crystal	space group	theory	remark	result
intermetallic Ta2W2Ti	I4mm, tetragonal	MACE-MPA-0 (machine-learned potential)	-	B0 196 GPa
barium ruthenium fluoride (BaRuF6)	R-3m, rhombohedral	r²SCAN	-	density 5.01 g/cm^3
intermetallic Sc2CuAl	Fm-3m, cubic	r²SCAN	-	real dielectric function ε1(633 nm) 1.1; ε″(633 nm) 16
gallium nitride (GaN)	P4_2/mnm, tetragonal	r²SCAN shifted to the HSE06 gap	-	direct optical absorption onset E_onset at 1 μm⁻¹ 3.22 eV; calculated absorption threshold measured from the band-gap energy 0.03 eV; direct optical absorption onset E_onset at 10 μm⁻¹ 4.18 eV; direct contribution to the absorption coefficient at 589 nm 0.00 per μm; photovoltaic efficiency limit of a 0.5 μm film from direct optical transitions 2.6 %
potassium sodium neptunium selenide (K3NaNp2Se6)	C2/m, monoclinic	r²SCAN+rVV10	-	K 3p orbital occupancy per atom 6.0; barycentre of the filled part of the K 3p band referenced to the valence band edge Ev -13.20 eV; Np 6d orbital occupancy per atom 2.3; Np 5f orbital occupancy per atom 3.9; barycentre of the filled part of the Np 5f band referenced to the valence band edge Ev -0.71 eV; Se 4p orbital occupancy per atom 4.7
α-CoSn3	-	r²SCAN+rVV10	-	magnetic moment 0.00 μB/atom
Zr2TiNi3PdAs4	Pm	r²SCAN + spin-orbit coupling	The undoped crystal's own electrons and holes change the coefficient by 10 μV/K or more up to 10²⁰ per cm³ at 300 K, up to 10²¹ at 600 K and up to 10²¹ at 900 K, and the second set's often at heavier doping and lower temperature too. Those values, of which some even have their sign reversed, hang on the overlap, and on giving electrons and holes the same relaxation time. r2SCAN can close a real gap. HSE06 gives these bands no gap	thermopower S (undoped, T = 300 K) -3 uV/K; thermopower S (undoped, T = 600 K) -10 uV/K; thermopower S (undoped, T = 900 K) -13 uV/K
intermetallic Y6Au5Ga	Immm, orthorhombic	r²SCAN	-	ΔEf -0.87 eV/atom